Fe3Pt2Ni7 in #123, Mn_Ni (next to 4 Fe and 8 Ni), 1 in 28; DFT (r2SCAN); density of states N(E) averaged over approximately EF ± 0.4 eV: 0.596 states/eV per atom; near-EF spin polarization: -57.69 %; total spin moment ms of the cell: 66.39 μ_B; highest spin magnetic moment among all atomic sites: 3.629 μ_B
Mo3TaSe6Te2 in #10; DFT (r2SCAN); density of states N(E) averaged over approximately EF ± 0.4 eV: 0.504 states/eV per atom
La3P2Se in #12; DFT-LDA; density of states N(E) averaged over approximately EF ± 0.4 eV: 0.296 states/eV per atom
tetragonal strontium molybdenum trioxide; hybrid DFT (HSE06); density of states N(E) averaged over approximately EF ± 0.4 eV: 0.274 states/eV per atom
SrNiAgSi2 in #22; DFT (r2SCAN); density of states N(E) averaged over approximately EF ± 0.4 eV: 0.529 states/eV per atom; highest Γ-point phonon frequency of the simulation cell: 330.4 cm-1
Pt7Ni5 in #10, V_Ni^{0} (next to 5 Ni and 7 Pt), 24-atom cell; DFT (r2SCAN); density of states N(E) averaged over approximately EF ± 0.4 eV: 0.992 states/eV per atom; near-EF spin polarization: -42.97 %; total spin moment ms of the cell: 12.97 μ_B; highest spin magnetic moment among all atomic sites: 1.078 μ_B
CrW5B8 in #5; BEEF-vdW; density of states N(E) averaged over approximately EF ± 0.4 eV: 0.416 states/eV per atom; near-EF spin polarization: 2.84 %; highest spin magnetic moment among all atomic sites: 0.688 μ_B
Zn12In in C2/m, neutral Zn vacancy (site 3 of 3), 26-atom cell; DFT (PBEsol); density of states N(E) averaged over approximately EF ± 0.4 eV: 0.335 states/eV per atom